Simulation summary

r2SCAN gives orthorhombic CuLa in No. 62 a bulk modulus of 53 GPa.
r2SCAN predicts that orthorhombic CuRuZn₄ in No. 65 has a R at λ = 450 nm of 43 %, a R at λ = 550 nm of 47 %, a R at λ = 633 nm of 51 % and a R at λ = 650 nm of 51 %.
r2SCAN+U and HSE06 predicts that σ-nickel diphosphate has a ν of the strongest IR band of 1067 cm^-1, a maximum IR mode intensity of 2092 km/mol, a total intensity of the IR-active modes of 8665 km/mol and a max. polar LO freq. of 1257 cm^-1.
HSE06 gives triclinic Cl₆K₂RuTl in No. 2 a calculated smallest valence-to-conduction band separation at the same k-point of 2.03 eV.